DFT results

Na(C<sub>2</sub>H<sub>5</sub>O<sub>2</sub>N)(NO<sub>3</sub>) (space group Cc, #9) / DFT-HSE06 / computed least direct gap 5.38 eV / computed band gap with spin-orbit coupling 5.38 eV